{"compound": "SrHI", "space_group": "No. 129", "method": "vdW-DF3-opt2", "unit cell volume [Å³]": 151.5, "number of atoms in the cell": 6, "volume per atom [Å³]": 25.25}
{"compound": "ReB₃", "space_group": "No. 166", "method": "rSCAN", "cell volume V (hexagonal axes, 24 atoms) [Å³]": 217.8, "volume per atom [Å³]": 9.076}
{"compound": "LaPb₂NbO₆", "space_group": "No. 38", "method": "GGA-PBEsol", "volume of the unit cell [Å³]": 351.1, "number of atoms in the cell": 20}
{"compound": "Zn3CdSe4O12", "space_group": "P-1", "method": "GGA-PBEsol", "volume of the unit cell (20 atoms) [Å³]": 236.8}